Calculated properties

Crystal; Space group; Case; Functional; Result
C₁₀H₁₂Ag₂N₂O₆S₈; #14; -; r²SCAN+rVV10 shifted to the HSE06 gap; "refractive index extrapolated to infinite wavelength 1.98; high-frequency dielectric constant ε∞ 3.94; refractive index at 589 nm 2.09; optical anisotropy Δn in the long-wavelength limit 0.282; birefringence value (Δn) at λ = 589 nm 0.350; absorption threshold for vertical transitions at α = 1 μm⁻¹ 2.54 eV"
HfW₄C₅ (hafnium tungsten carbide); #194; (101̄2) slab; DFT (r2SCAN); work function φ 4.86 eV
CaPtGeSi₂; #107; -; HISS; min. optical phonon freq. at Γ (imag. as negative) 107.8 cm⁻¹
Al₂AmS₄ (aluminum americium sulfide); #66; -; DFT (r2SCAN); cell volume per atom 22.8 Å^3/atom
Bi₂CoAlO₆ (bismuth cobalt aluminum oxide); #146; -; r²SCAN+U; "high-frequency dielectric constant ε∞ 6.53; ε0 − ε∞ 41.6; refractive index 2.55; birefringence magnitude 0.075; normal-incidence reflectivity from ε∞ 0.191; electronic contribution to the polarizability 17.1 Å³ per formula unit"
Rb₂BO₃; #194; -; r²SCAN shifted to the HSE06 gap; "calculated absorption edge offset above Eg 0.11 eV; absorption threshold for vertical transitions at α = 10 μm⁻¹ 2.18 eV; optical absorption coefficient for vertical transitions at a wavelength of 589 nm 0.00 per μm; photovoltaic efficiency limit of a 0.5 μm film from direct optical transitions 13.1 %"
ordered Mg₀.₅Hg₀.₅I; #166; (112̄0) slab, 6.1 Å film; sX-LDA; calculated band gap 2.89 eV
ZnInAsSe; #24; (102) slab; DFT (r2SCAN); surface energy 0.51 J/m2